[DFT-r2SCAN] FeSn2 [I4/mcm]: unit-cell volume (Z = 4) = 230.6 Å³, volume per atom = 19.22 Å³
[HSE03] sodium hydrogen selenide [R3m, No. 160]: unit-cell volume (hexagonal axes, 9 atoms) = 177.5 Å³
[rSCAN] rocksalt cesium chloride [Fm-3m, No. 225]: unit-cell volume (Z = 4) = 342.4 Å³
[DFT-r2SCAN] CoLi3C4 [Immm, No. 71] (remark: doubtful: two programs disagree under PBEsol): unit-cell volume (Z = 2) = 160.0 Å³, volume per atom = 10.00 Å³
[DFT-r2SCAN] ZnFe14Ge [Cmmm, No. 65]: unit-cell volume (32 atoms) = 382.4 Å³
[DFT-r2SCAN] ScCoAl5 [P4/mmm]: unit-cell volume (Z = 1) = 111.6 Å³, volume per atom = 15.95 Å³
[SevenNet-0 (machine-learned potential)] Hf2ZrFe [Cmc21]: unit-cell volume = 314.4 Å³, number of formula units Z = 4
[DFT-r2SCAN] alpha-quartz germanium oxide: unit-cell volume (9 atoms) = 122.4 Å³, volume per atom = 13.60 Å³
[r2SCAN+U] Mn7O8 [C2/m, No. 12]: unit-cell volume = 332.4 Å³, number of formula units Z = 2
[r2SCAN+rVV10] AgAsSe2 [R-3m, No. 166]: unit-cell volume (hexagonal axes) = 253.2 Å³, number of atoms in the cell = 12
[DFT-r2SCAN] PtCo2PdGe2 [Amm2, No. 38]: unit-cell volume (Z = 2) = 167.0 Å³
[r2SCAN+U] NiMg2CuO4 [P2/m, No. 10]: unit-cell volume = 75.04 Å³, number of formula units Z = 1
[DFT-r2SCAN] Hg2Y [P6/mmm, No. 191]: unit-cell volume (3 atoms) = 71.52 Å³
[DFT-r2SCAN] Fe2Ge [Pbcm, No. 57]: unit-cell volume (12 atoms) = 152.2 Å³
[rev-vdW-DF2] Ta2Cs2TeSSe4 [P1, No. 1]: unit-cell volume = 311.8 Å³, number of atoms in the cell = 10
[r2SCAN+U] MoNa2CsF6 [P21/c, No. 14]: unit-cell volume = 339.2 Å³, number of formula units Z = 2, volume per atom = 16.96 Å³
[r2SCAN+rVV10] BaMgZn2Br8 [P-3]: unit-cell volume = 341.6 Å³, number of formula units Z = 1
[DFT-r2SCAN] Cu3Ti3Ta [P6mm, No. 183]: unit-cell volume (Z = 1) = 102.6 Å³
[DFT-r2SCAN] Sn3SrO4 [P-62c, No. 190]: unit-cell volume = 290.9 Å³, number of atoms in the cell = 16
[r2SCAN+rVV10] ScLi2RbSb2 [P-3m1, No. 164]: unit-cell volume (6 atoms) = 159.8 Å³, volume per atom = 26.64 Å³
[DFT-PBE] Ga5CoHf [P4/mmm, No. 123]: unit-cell volume = 113.6 Å³, number of atoms in the cell = 7
[PET-OMat-S (machine-learned potential)] Ti3C2 [R3m]: unit-cell volume (hexagonal axes, 15 atoms) = 183.1 Å³
[r2SCAN+U] CoWO4·H2O [C2/m]: unit-cell volume (Z = 4) = 401.4 Å³
[PET-OMat-S (machine-learned potential)] FePb2H6 [Fm-3m, No. 225]: unit-cell volume = 410.1 Å³, number of formula units Z = 4
[mBEEF] ZrTaV4 [F-43m]: unit-cell volume = 368.7 Å³, number of atoms in the cell = 24, volume per atom = 15.36 Å³
[SevenNet-0 (machine-learned potential)] RuCuLaGe2 [F222, No. 22]: unit-cell volume = 376.4 Å³, number of formula units Z = 4
[revTPSS] TiSi4C5 [I-4, No. 82]: unit-cell volume = 217.8 Å³, number of formula units Z = 2, volume per atom = 10.89 Å³
[PET-OMAD-S (machine-learned potential)] CaCs2Cl2I2 [I4/mmm, No. 139]: unit-cell volume (14 atoms) = 549.1 Å³
[DFT-r2SCAN] CsVO2(OH)2 [Fdd2]: unit-cell volume (Z = 8) = 1049 Å³
[DFT-PBEsol] Be4SeTe3 [P-4m2]: unit-cell volume = 166.1 Å³, number of atoms in the cell = 8
[DFT-r2SCAN] Al3ZnAg4 [P-6m2, No. 187]: unit-cell volume = 129.7 Å³, number of atoms in the cell = 8
[DFT-PBE] PtMnGe [P63/mmc, No. 194]: unit-cell volume (6 atoms) = 91.33 Å³